Computed values

ordered AlSb0.25As0.75 (space group P-43m), O dopant on a Sb site (OSb) by r²SCAN+rVV10 with HSE06 band edges -> N_unpaired (q = +1) 0.00, N_unpaired (q = 0) 1, N_unpaired (q = -1) 0.00
HfO2 (space group Pca21), C dopant on a Hf site (CHf) by r²SCAN with HSE06 band edges (remark: further charges may be stable) -> N_unpaired (q = +4) 0.00, N_unpaired (q = +3) 1, N_unpaired (q = +1) 1, N_unpaired (q = 0) 0.00, N_unpaired (q = -2) 0.00, N_unpaired (q = -3) 1
YSc3O6 (space group Ia-3), Sc vacancy (VSc) by r²SCAN with HSE06 band edges -> N_unpaired (q = +2) 1, N_unpaired (q = 0) 1, N_unpaired (q = -1) 0.00, N_unpaired (q = -2) 1, N_unpaired (q = -3) 0.00
Na3AgO2 (space group Ibam), N dopant on an O site (NO) by r²SCAN with HSE06 band edges -> N_unpaired (q = 0) 1, N_unpaired (q = -1) 0.00